r2SCAN + spin-orbit coupling gives O8Rb4Sr3U [R-3m] a magnitude of the valence-band spin splitting of 0.00 meV, a VB spin-splitting coefficient α of 0.00 eV Å, a conduction-band spin splitting of 0.00 meV and a spin-splitting parameter α of the conduction band of 0.00 eV Å.

DFT-r2SCAN predicts that In2Li2S6Si [Cc] (remark: signs depend on the cell's orientation) has an e11 of 0.17 C m⁻², an e12 of -0.04 C m⁻², an e13 of -0.06 C m⁻², an e15 of 0.08 C m⁻², an e24 of 0.16 C m⁻² and an e26 of -0.16 C m⁻².

DFT-r2SCAN gives Ba3In2Sn2 [Immm] an unscreened free-electron (Drude) plasma energy of 2.00 eV, a minimum Drude plasma frequency over polarization directions of 0.70 eV, a lowest plasmon excitation energy of 9.92 eV, an onset of interband transitions of 0.36 eV, a solar absorptance of an opaque sample of 57 % and a luminous transmittance of a 10 nm thick film of 26 %.

r2SCAN with HSE06 band edges gives a lithium substitutional on zinc in NaO4PZn [P21/c] (at the defect's most favorable μ limit) (remark: further charges may be stable) a ΔEf(q = 0) with the Fermi energy at the VBM of 1.29 eV and a ΔEf(q = -1) with the Fermi energy at the VBM of 3.26 eV.

DFT-r2SCAN predicts that migration of the carbon interstitial in tetragonal OSn (q=-2) (remark: In r2SCAN a form with the displaced host atom further from the guest, or the host further rearranged, lies up to 0.8 eV below the lowest compact form; this method missed its lab check) has a (0 0 1) in-plane migration barrier of 1.30 eV.

RPA@r2SCAN gives Al2BaS4 [I422] an enthalpy of formation of -1.86 eV per atom.

DFT-r2SCAN predicts that Ca2GeNi4P3 [P-4m2] has a Ni 3d electron count per atom (filled states) of 8.9, a mean energy of the filled nickel 3d states measured from the Fermi level of -2.30 eV, a Ge 4s electron count per atom (filled states) of 1.6, a mean energy of the filled germanium 4s states measured from the Fermi level of -9.09 eV, a Ge 4p electron count per atom (filled states) of 3.1 and a mean energy of the filled germanium 4p states measured from the Fermi level of -3.97 eV.

r2SCAN+rVV10 gives Cu2CdSiS4(010) [Pmn21] on a Cu2MgSiS4(010) [Pmn21] substrate an interface separation energy of 0.80 J m-2, a minimum atom–atom distance between film and substrate of 2.30 Å and an interfacial dipole of -0.02 eV.

DFT-r2SCAN gives S3SiSr (001) [C2/m] (terminated by SrS3 over 2 Si) a change in distance of the outermost S atoms from the slab midplane on relaxation of 0.09 Å and a change in distance of the outermost Sr atoms from the slab midplane on relaxation of -0.27 Å.

DFT-HSE06 predicts that a vacant selenium site in Bi2O2Se [I4/mmm] (remark: further charges may be stable) has a transition level ε(2+/1+) measured from the VBM of 1.08 eV, a transition level ε(2+/1+) measured down from the CBM of 0.00 eV, a transition level ε(1+/0) measured from the VBM of 1.08 eV and a transition level ε(1+/0) measured down from the CBM of 0.00 eV.

DFT-r2SCAN gives BeMgO2 [Pna21] a n (E ∥ a) of 1.697, a refractive index for light polarized along the b axis of 1.694 and a n (E ∥ c) of 1.706.

DFT-r2SCAN predicts that InPt2Sc [Fm-3m] has a mean atomic volume of 17.5 Å³/atom.